Computed values

Within r2SCAN, NbNiB (Cmcm, no. 63) is found to have a calculated band gap E_g of 0.00 eV.

Within GLLB-SC, ordered Ga0.5Al0.5N (P3m1, no. 156) is found to have a hole eff. mass (directional harmonic avg.) of 0.896 mₑ.

Within r2SCAN, CoCrGe2O6(OH)2 (P1, no. 1) is found to have a calculated direct gap E_g^dir of 1.82 eV.

Within PET-OMAD-S (machine-learned potential), ordered In0.25Ga0.75Sb (P-4m2, no. 115) is found to have a B_0 of 46 GPa.

LiPt (P-6m2) was studied in PBEsol, where its minimum eigenvalue of the electron-phonon resistivity tensor ρ_e-ph at 300 K equals 3.39 μΩ-cm, its ratio of the resistivity along the least conductive direction to that along the most conductive equals 3.40 and its line resistivity at 8 nm linewidth and 300 K (square cross-section) equals 7.8 μΩ-cm.

Within r2SCAN+U+rVV10, MnFeO2(OH)2 (P1, no. 1) is found to have a ρ of 4.00 g/cm^3.

IO2 (P21/c, no. 14) (scheme: MBD, parts: layers) was studied in HSE06+TS (on r2SCAN+rVV10's structures), where its HSE06+TS exfoliation energy equals 23.8 meV/Å^2.

ThMnNi4 (Cccm, no. 66) was studied in r2SCAN, where its maximum local moment m_max equals 3.49 μB, its spontaneous magnetization equals 0.63 T, its abs(P(E_F)) equals 36 % and its energy advantage of parallel spin alignment over the best alternative arrangement equals 8.5 meV per magnetic atom.

LuRu2Si2 (I4/mmm, no. 139) was studied in PBEsol with the coupling to phonons, where its electronic specific heat coefficient γ equals 6.94 mJ/(mol K²).

Within r2SCAN, CaZnAl (P63/mmc, no. 194) is found to have a B_0 of 47 GPa.

A sheet of B2CTe was studied in PET-OMAD-S (machine-learned potential) (remark: doubtful: it includes the strain energy of another functional's geometry), where its heat of formation equals 0.76 eV atom⁻¹.

Within PBEsol, CuRu3 (P-6m2, no. 187) is found to have a lowest q = 0 optical phonon frequency ν_opt (minus sign if imaginary) of 104.8 cm^-1, a 300 K lattice-scattering resistivity in the basal plane of 8.476 μΩ-cm, a phonon-limited electrical resistivity ρ_c at 300 K of 13.29 μΩ-cm, a λ of 0.359 and an electron mean free path at 300 K of 7.431 nm.